Computed values

According to DFT-r2SCAN, ZrTi2Fe (Cmcm) has a formation energy per atom of 0.0 eV per atom.
At the r2SCAN with HSE06 band edges level, a N self-interstitial (N(i)) in beta-NaFeO2-type MgN2Sn (remark: further charges may be stable) shows a zero-phonon line for hole capture in charge state 0 of 1.64 eV, a d_FC (hole capture, initial charge state 0) of 0.84 eV, an emission maximum assuming radiative hole capture by a center of charge 0 of 0.80 eV and an emission FWHM at 300 K for hole capture in charge state 0 of 0.66 eV.
At the DFT-r2SCAN level, Ho2S4Sr (#62) (at 300 K) shows an a-axis lattice thermal conductivity of a single 100 nm grain of 1.0 W m-1 K-1, a lattice thermal conductivity κ_L of an individual 100 nm crystallite along the b axis of 2.8 W m-1 K-1 and a phonon thermal conductivity in the c direction inside one 100 nm grain of 1.3 W m-1 K-1.
At the MS2 level, Ga2Se2Te (I41md) (-1% biaxial strain in the (100) plane) shows a hole effective mass (harmonic mean over directions) of 0.461 m0, a strain energy per atom of 1.171 meV/atom and an average in-plane stress (tensile positive) of -0.564 GPa.
At the DFT-r2SCAN level, CoCuNi4 (#123) shows a Fermi-level DOS projected onto Co 3d orbitals (per eV per Co atom) of 0.93, a Fermi-level DOS projected onto Ni 3d orbitals (per eV per Ni atom) of 1.31 and a Fermi-level DOS projected onto Cu 3d orbitals (per eV per Cu atom) of 0.30.
At the DFT-r2SCAN level, Cu3Sc (#59) shows a lightness in the CIE L*a*b* color space of 76, an a* of 5, a b* value of 2 and a C*_ab of 5.
At the r2SCAN+rVV10 level, Ni2SnTe3 (#164) shows a volume per atom of 22 Å3/atom.
According to DFT-HSE06, BaMn2O14Si4Sr2 (#5) has an optical permittivity ε_opt of 3.17, a refr. index of 1.78, a refractive index anisotropy (Δn) of 0.091, a reflectance R (hν < E_g) of 0.079 and an electronic contribution to the polarizability of 29.5 Å³ per formula unit. As measured, it has a refractive index of 1.814 (taikanite, at 589 nm, greatest principal value).